First-principles data

## TiP-type hafnium monophosphide [P6<sub>3</sub>/mmc, no. 194]
PBEsol+SOC results
electrical resistivity along the a axis at 300 K: 24 μΩ·cm
ρ (I ∥ c) at 300 K: 40 μΩ·cm

## InGaTe<sub>3</sub> [Cc, no. 9], conduction-band electrons
r²SCAN+SOC results
remark: The undoped crystal's own electrons and holes change the coefficient by 10 μV/K or more up to 10¹⁸ per cm³ at 900 K, and the second set's often at heavier doping and lower temperature too. Those values hang on the gap, and on giving electrons and holes the same relaxation time. r2SCAN usually makes a gap too narrow. HSE06 gives these bands a gap of 1.18 eV
thermoelectric power at 600 K and a carrier density of 1e+18 cm⁻³: -587 μV/K
thermoelectric power at 600 K and a carrier density of 1e+19 cm⁻³: -390 μV/K
thermoelectric power at 600 K and a carrier density of 1e+20 cm⁻³: -206 μV/K
thermoelectric power at 600 K and a carrier density of 1e+21 cm⁻³: -81 μV/K